## tantalum tetratelluride (P4/mcc), -0.8% uniaxial strain along [001]
HSE results
energy relative to the unstrained structure: 0.569 meV/atom
uniaxial stress σ (positive in tension): -0.772 GPa

## AgCsMgS2 (Cmme), +1.5% biaxial strain in the (010) plane
GGA-PBEsol results
energy relative to the unstrained structure: 1.753 meV/atom
⟨σ∥⟩ (tension positive): 0.691 GPa

## ordered In0.25Al0.75As (P-43m), +1.6% uniaxial strain along [001]
GGA-PBEsol results
energy relative to the unstrained structure: 1.249 meV/atom
uniaxial stress σ (positive in tension): 1.069 GPa

## AcSBr (P4/nmm), -2.4% uniaxial strain along [001]
GGA-PBEsol results
energy relative to the unstrained structure: 4.351 meV/atom
uniaxial stress σ (positive in tension): -1.908 GPa

## magnesium peroxide (Pa-3), -3% uniaxial strain along [001]
GGA-PBEsol results
energy relative to the unstrained structure: 6.183 meV/atom
uniaxial stress σ (positive in tension): -7.078 GPa

## AuSi2 (Pbca), +3% shear strain between [100] and [001]
SG4 results
energy relative to the unstrained structure: 2.380 meV/atom
σ_shear: 1.501 GPa

## GeIn2Ni3 (P6/mmm), -2.4% biaxial strain in the (11-20) plane, other dimensions held
PET-MAD-S 1.6 (machine-learned potential) results
energy relative to the unstrained structure: 15.93 meV/atom
⟨σ∥⟩ (tension positive): -7.026 GPa

## Ag2HfS2Se (C2/m), -1% uniaxial strain along [010]
PET-OMat-S (machine-learned potential) results
energy relative to the unstrained structure: 0.415 meV/atom
uniaxial stress σ (positive in tension): -0.573 GPa

## Cd2MgHg2ZnS6 (Cm), -2% biaxial strain in the (001) plane
GGA-PBEsol results
energy relative to the unstrained structure: 4.566 meV/atom
⟨σ∥⟩ (tension positive): -1.563 GPa

## enargite AsCu3S4, -0.5% biaxial strain in the (100) plane
r²SCAN results
energy relative to the unstrained structure: 0.435 meV/atom
⟨σ∥⟩ (tension positive): -0.773 GPa

## C3Lu2Mo2 (C2/m), -0.75% biaxial strain in the (001) plane
PET-OMat-S (machine-learned potential) results
energy relative to the unstrained structure: 1.767 meV/atom
⟨σ∥⟩ (tension positive): -2.641 GPa

## chalcopyrite copper gallium diselenide, +0.5% biaxial strain in the (100) plane
r2SCAN+D4 results
energy relative to the unstrained structure: 0.296 meV/atom
⟨σ∥⟩ (tension positive): 0.439 GPa

## LaCuPb (P63mc), +0.75% biaxial strain in the (10-10) plane
PET-OMAD-S (machine-learned potential) results
energy relative to the unstrained structure: 0.776 meV/atom
⟨σ∥⟩ (tension positive): 0.691 GPa

## Br2CsH (I4/mcm), +1.5% shear strain between [110] and [001]
GGA-PBEsol results
energy relative to the unstrained structure: 0.116 meV/atom
σ_shear: 0.076 GPa

## CdCu2SSeSiTe2 (Cm), +1.2% shear strain between [100] and [010]
GGA-PBEsol results
energy relative to the unstrained structure: 0.159 meV/atom
σ_shear: 0.180 GPa

## Mg2Y6N (Fm-3m), -0.8% biaxial strain in the (001) plane
MACE-MPA-0 (machine-learned potential) results
energy relative to the unstrained structure: 0.602 meV/atom
⟨σ∥⟩ (tension positive): -0.466 GPa